According to HSE06, hexagonal U3O8 [P-62m, hexagonal] (remark: doubtful: it includes the strain energy of another functional's geometry) has a total-energy difference E − E_Cmmm of 42.67 meV/atom.